Computed values

cesium silver aluminum fluoride CsAgAlF6 in #15 by DFT-r2SCAN → volume of the conventional unit cell (Z = 4) 560.5 Å³
intermetallic Au6AgBi5In4 in #69 by DFT-PBEsol → volume of the conventional unit cell (Z = 4) 1444 Å³
scandium iridium silicide ScIrSi3 in #107 by DFT-r2SCAN → volume of the conventional unit cell (Z = 2) 162.3 Å³
rhombohedral copper scandium oxide by DFT-r2SCAN → volume of the conventional unit cell (hexagonal axes, 12 atoms) 153.2 Å³
magnesium manganese selenide Mg2MnSe3 in #44 by DFT-PBEsol → volume of the conventional unit cell 306.1 Å³, number of formula units Z 2, volume per atom 25.51 Å³
beryllium zinc sulfide BeZnS2 in #115 by DFT-PBEsol → volume of the conventional unit cell 66.18 Å³, number of formula units Z 1, volume per atom 16.54 Å³
intermetallic ScMg2 in #129 by DFT-r2SCAN → volume of the conventional unit cell (6 atoms) 139.8 Å³
lanthanum yttrium lutetium oxide La2Y3LuO9 in #156 by DFT-HSE06 → volume of the conventional unit cell (15 atoms) 214.6 Å³, volume per atom 14.31 Å³
Sr2Pd3In in P63/mmc by DFT-r2SCAN → volume of the conventional unit cell (Z = 2) 262.7 Å³
PtPdSi2 in P21/m by PET-OMat-S (machine-learned potential) → volume of the conventional unit cell 121.7 Å³, number of atoms in the cell 8
lithium lanthanum rhodium arsenide LiLa2Rh4As3 in #115 by DFT-r2SCAN → volume of the conventional unit cell 180.7 Å³, number of atoms in the cell 10
potassium bicarbonate in #1 by DFT-r2SCAN → volume of the conventional unit cell 79.68 Å³, number of formula units Z 1
LiInO2 in I41/amd by PET-OMat-S (machine-learned potential) → volume of the conventional unit cell 181.7 Å³, number of formula units Z 4
Mg2LaTaO6 in R-3 by N12 → volume of the conventional unit cell (hexagonal axes, Z = 3) 376.1 Å³
titanium oxide Ti5O8 in #12 by DFT-r2SCAN → volume of the conventional unit cell 274.3 Å³, number of formula units Z 2
GaInSe2I2 in #8 by r²SCAN+D3(BJ) → volume of the conventional unit cell 402.2 Å³, number of formula units Z 2, volume per atom 33.51 Å³